DFT results

LiSr₂Al(CN₂)₄ (Pban) by r²SCANh → conventional cell volume (32 atoms) 406.1 Å³
Pd2Co3In2 (C2/m) by MACE-MPA-0 (machine-learned potential) → conventional cell volume (Z = 2) 210.6 Å³
C49 TiSi₂ by GGA-PBEsol → conventional cell volume 167.0 Å³, number of formula units Z 4
BaRu₂SiP (I4mm) by HSE → conventional cell volume 198.2 Å³, number of atoms in the cell 10